{"compound": "Mo₃S₄", "space_group": "P1̄", "method": "r2SCAN", "K_0 [GPa]": 126}
{"compound": "hexagonal EuH₃O₃", "method": "r2SCAN", "K_0 [GPa]": 74}
{"compound": "AlAsS", "space_group": "P213", "method": "r2SCAN+rVV10", "K_0 [GPa]": 89}
{"compound": "Au₆InPd", "space_group": "I4/mmm", "method": "r2SCAN", "K_0 [GPa]": 147}
{"compound": "B₂CaIr₃", "space_group": "P6/mmm", "method": "r2SCAN", "K_0 [GPa]": 245}
{"compound": "Au₂O₆S", "space_group": "Pc", "method": "r2SCAN", "K_0 [GPa]": 46}
{"compound": "Mn4ZnSnC2", "space_group": "P-6m2", "method": "r2SCAN", "K_0 [GPa]": 104}
{"compound": "Cu₂GaTe₄Zn", "space_group": "I4̄2m", "method": "r2SCAN+rVV10", "K_0 [GPa]": 58}
{"compound": "PdVS2", "space_group": "P-6m2", "method": "r2SCAN", "K_0 [GPa]": 118}
{"compound": "TaOsC", "space_group": "P3", "method": "r2SCAN", "K_0 [GPa]": 359}
{"compound": "MgVO3", "space_group": "Pnma", "method": "r2SCAN+U", "K_0 [GPa]": 199}
{"compound": "C4H4CuIN2S", "space_group": "P-1", "method": "r2SCAN+rVV10", "K_0 [GPa]": 18}
{"compound": "ZrCoSi", "space_group": "P4/nmm", "method": "r2SCAN", "K_0 [GPa]": 149}
{"compound": "Ag₃CuLa₂", "space_group": "Cm", "method": "PBEsol", "K_0 [GPa]": 70}
{"compound": "As₃Ba₂Zn₂", "space_group": "C2/m", "method": "r2SCAN", "K_0 [GPa]": 48}
{"compound": "Cd6TeSe5", "space_group": "Pmm2", "method": "r2SCAN+rVV10", "K_0 [GPa]": 52}
{"compound": "Al₃C₃Mn₄Ti₂", "space_group": "C2/c", "method": "r2SCAN", "K_0 [GPa]": 126}
{"compound": "Ni₄SbSc", "space_group": "F4̄3m", "method": "PET-OMat-S (machine-learned potential)", "K_0 [GPa]": 139}
{"compound": "CsGaP", "space_group": "P4₂/mcm", "method": "r2SCAN", "K_0 [GPa]": 10}
{"compound": "Ba₅Zn₆", "space_group": "Cmmm", "method": "r2SCAN", "K_0 [GPa]": 22}
{"compound": "LiAgGa2S4", "space_group": "I-42m", "method": "PET-OMat-S (machine-learned potential)", "K_0 [GPa]": 52}
{"compound": "NpI3", "space_group": "Cmcm", "method": "r2SCAN+rVV10", "K_0 [GPa]": 21}
{"compound": "BaNi2F6", "space_group": "P-31m", "method": "r2SCAN+U", "K_0 [GPa]": 72}
{"compound": "Ba3BiO", "space_group": "Pm-3m", "method": "r2SCAN+rVV10", "K_0 [GPa]": 44}